CuFPPb (P4/mmm, tetragonal) by DFT-PBEsol -> unit cell volume 73.78 Å³, number of atoms in the cell 4
GaTiV (P4/nmm, tetragonal) by DFT (r2SCAN) -> unit cell volume (Z = 2) 89.64 Å³
FeO6V2 (C2/c, monoclinic) by r2SCAN+U -> unit cell volume (36 atoms) 491.4 Å³, volume per atom 13.65 Å³
CdSnTe4Tl2 (I-42m, tetragonal) by hybrid DFT (HSE06) -> unit cell volume (Z = 2) 543.5 Å³
CdHgMg4S4Se2 (Pm) by DFT-PBEsol -> unit cell volume 293.9 Å³, number of formula units Z 1
FeGa (Pmna, orthorhombic) by DFT (r2SCAN) -> unit cell volume 103.8 Å³, number of formula units Z 4, volume per atom 12.97 Å³
CaGe2Y2Zn4 (P-3m1, trigonal) by DFT (r2SCAN) -> unit cell volume 186.1 Å³, number of atoms in the cell 9
RbOCN (P4/mmm) by DFT (r2SCAN) -> unit cell volume 151.6 Å³, number of atoms in the cell 8
Sr3PbSe4 (Cmcm) by r2SCAN+rVV10 -> unit cell volume (Z = 4) 957.8 Å³, volume per atom 29.93 Å³
As2HgNa4 (R-3m, rhombohedral) by DFT (r2SCAN) -> unit cell volume (hexagonal axes, Z = 3) 590.1 Å³, volume per atom 28.10 Å³
AgO3Ta (R-3c, rhombohedral) by MACE-MPA-0 (machine-learned potential) -> unit cell volume (hexagonal axes, Z = 6) 375.2 Å³
Lu3Pb2ScTe2 (P3m1, trigonal) by DFT (r2SCAN) -> unit cell volume (Z = 1) 227.3 Å³